Y3Ir3Si2 (yttrium iridium silicide) in #62 by r²SCAN → ρλ along the worst axis 58.6 ×10⁻¹⁶ Ω m²
YRuB4 (yttrium ruthenium boride) in #55 by r²SCAN (remark: metallic, and in good metals electrons carry most of the heat) → B/G ratio 1.22, speed of sound (longitudinal) 8.72 km/s, transverse acoustic velocity 5.46 km/s, average speed of sound 6.02 km/s, θD 828 K, amorphous limit of the lattice thermal conductivity 2.3 W/(m K)
Sr-Mg-Rh-Zn compound SrMgRhZn2 in #123 by r²SCAN → V/N 22.9 Å³/atom
Ti2GeC MAX phase by r²SCAN → K0 166 GPa [measured: bulk modulus = 211 GPa (298 K, compression)]
TlYTe2O8 in C2/c by r²SCAN → computed minimum direct band gap with spin-orbit coupling 2.59 eV
Hf-Ag compound Hf2Ag in #139 by PBEsol with spin–orbit coupling → λ 0.22, proportion of the total e-ph coupling strength λ carried by the three lowest-lying branches 59 %, superconducting transition temperature 0.00 K, anisotropic superconducting transition temperature 0.00 K, phonon-enhanced Sommerfeld coefficient 3.6 mJ/(K² mol of formula units), total DOS at the Fermi level (both spins) 0.42 per eV per atom
Zr2Ni2Rh4B in I4/mmm by r²SCAN → V/N 13.6 Å³/atom
ZrNiP2 (zirconium nickel phosphide) in #129 by r²SCAN → shortest Ni–P bond length 2.26 angstrom, minimum P–P interatomic distance 2.54 angstrom, shortest Zr–P bond length 2.74 angstrom
CdMnS2 (cadmium manganese sulfide) in #8, +1% biaxial strain in the (100) plane, other dimensions held by SCAN → max. atomic spin moment ms 4.317 μ_B
RbLaO2 (rubidium lanthanum oxide) in #194 by r²SCAN → average Bader charge of Rb 0.80 e, average Bader charge of La 2.05 e, average Bader charge of O -1.42 e
NiRuTeO6 in #163 by HSE → maximum absolute local magnetic moment on Ni (atomic-sphere integration) 1.75 μ_B, maximum absolute local magnetic moment on Ru (atomic-sphere integration) 1.17 μ_B
Eu2TeI2 in #164 by r²SCAN+rVV10 → in-plane (ab) electron effective mass 0.35 m_0, electron m* (∥ c) 0.70 m_0
vivianite-type Mg3(PO4)2·8H2O by r²SCAN+rVV10 → shear modulus of elasticity 33 GPa, elastic modulus 82 GPa
Mg2Si2Bi3Sb in #5 by r²SCAN → lowest zone-center optical phonon frequency (negative if imaginary) 36.07 cm⁻¹
Ir2Al8Ge in C2/m by r²SCAN → mean Bader basin volume V_Bader of Ir 39.3 Å3, mean Bader basin volume V_Bader of Al 8.1 Å3, mean Bader basin volume V_Bader of Ge 25.2 Å3
YAuTe2 in Amm2 by r²SCAN with spin–orbit coupling (remark: The undoped crystal's own electrons and holes change the coefficient by 10 μV/K or more up to 10²¹ per cm³ at 300 K, up to 10²¹ at 600 K and up to 10²¹ at 900 K, and the second set's often at heavier doping and lower temperature too. Those values, of which some even have their sign reversed, hang on the overlap, and on giving electrons and holes the same relaxation time. r2SCAN can close a real gap. HSE06 gives these bands no gap) → ratio of a-axis electrical conductivity to relaxation time at 300 K without doping 690 ×10¹⁸ per Ω m s, ratio of a-axis electrical conductivity to relaxation time at 600 K without doping 690 ×10¹⁸ per Ω m s, ratio of a-axis electrical conductivity to relaxation time at 900 K without doping 680 ×10¹⁸ per Ω m s, relaxation-time-normalized electrical conductivity of the undoped crystal parallel to the b axis at 300 K 740 ×10¹⁸ per Ω m s, relaxation-time-normalized electrical conductivity of the undoped crystal parallel to the b axis at 600 K 740 ×10¹⁸ per Ω m s, relaxation-time-normalized electrical conductivity of the undoped crystal parallel to the b axis at 900 K 740 ×10¹⁸ per Ω m s
SnO2(110) [P42/mnm]/CsHgF3(100) [Pm-3m] junction, lattice match 2 by r²SCAN+rVV10 → work of separation per unit area 1.58 J/m², shortest distance across the interface 2.04 angstrom, interface dipole 2.05 eV
InGa4Sb5 (indium gallium antimonide) in #160 by HSE06 with spin–orbit coupling → thermoelectric power of the undoped crystal at 300 K -312 μV K⁻¹, thermoelectric power of the undoped crystal at 600 K -196 μV K⁻¹, thermoelectric power of the undoped crystal at 900 K -190 μV K⁻¹
scandium oxide in #167 by r²SCAN → E_f -3.82 eV/atom [measured: Sc2O3 (Ia-3): formation enthalpy = -1908.7 kJ/mol, or -3.9565 eV/atom (298 K)]
FrCuAlF6 (francium copper aluminum fluoride) in #74 by r²SCAN → francium electric field gradient (Vzz) 9.77 ×10²¹ V/m², EFG asymmetry parameter η at the Fr site 0.01, copper electric field gradient (Vzz) 28.7 ×10²¹ V/m², EFG asymmetry parameter η at the Cu site 0.01, magnitude of CQ(Cu) 153 MHz, highest nuclear quadrupole resonance frequency of copper 76.4 MHz
B2NP in P-4m2, +0.8% biaxial strain in the (001) plane by GGA-PBEsol → lowest zone-center optical phonon frequency (negative if imaginary) 399.8 cm⁻¹, κl,avg (300 K) 96.98 W/(m K), phonon thermal conductivity κph in the plane normal to c at 300 K 98.89 W/(m K), c-axis phonon thermal conductivity κph at T = 300 K 93.17 W/(m K), average lattice thermal conductivity of the isotopically pure crystal at 300 K 102.4 W/(m K)
Ba-Zn-Sn compound BaZnSn in #194 by HSE → computed band gap 0.00 eV
C10H9Cl2N3O5 in #2 by r²SCAN with spin–orbit coupling → VB spin splitting 0.00 meV, spin-splitting coefficient αVB 0.00 eV Å, spin-splitting energy ΔE (CB) 0.00 meV, conduction-band spin-splitting coefficient α 0.00 eV Å
GeSi2S6 in #15, n-type carriers by HSE06 with spin–orbit coupling → Seebeck coefficient S at T = 300 K and doping concentration 1e+18 cm⁻³ -448 μV K⁻¹, Seebeck coefficient S at T = 300 K and doping concentration 1e+19 cm⁻³ -256 μV K⁻¹, Seebeck coefficient S at T = 300 K and doping concentration 1e+20 cm⁻³ -114 μV K⁻¹, Seebeck coefficient S at T = 300 K and doping concentration 1e+21 cm⁻³ -61 μV K⁻¹